DFT results

TcK$_2$O$_3$ [C2/m] by r2SCAN → net moment per formula unit 0.00 μB
BeSiAs$_2$ [Pna2$_1$] by r2SCAN+rVV10 → net moment per formula unit 0.00 μB
Mg$_3$BaGeN$_4$ [I4/m] by r2SCAN → net moment per formula unit 0.00 μB
MnNaCs$_2$Cl$_6$ [P4$_2$/mnm] by PBE → net moment per formula unit 4.0 μB
Co2B2O3Se3 [P1] by r2SCAN+rVV10 (remark: the magnetic order is undecided) → net moment per formula unit 0.15 μB
TlPb7S8 [Fm-3m] by PBEsol → net moment per formula unit 0.00 μB
magnesite (MgCO3) [R-3c] by rev-vdW-DF2 → net moment per formula unit 0.00 μB
TiP-type HfAs by r2SCAN+rVV10 → net moment per formula unit 0.00 μB
FeCo4Pt [P6/mmm] by PBEsol → net moment per formula unit 9.73 μB
MnHgTe$_2$ [P$\bar{4}$m2] by SCAN → net moment per formula unit 0.00 μB
EuLiPSe$_4$ [Ama2] by r2SCAN+rVV10 (remark: in its own antiferromagnetic order) → net moment per formula unit 0.00 μB
C14 YOs2 [P63/mmc] by HSEsol → net moment per formula unit 0.29 μB